First-principles data

Within r²SCAN + spin-orbit coupling, Au2O(TeO3)2 in Pba2 is found to have an Eg (r2SCAN+SOC) of 1.56 eV.
Within r²SCAN + spin-orbit coupling, Cs2F5ORbZr in No. 107 is found to have an Eg (r2SCAN+SOC) of 5.45 eV.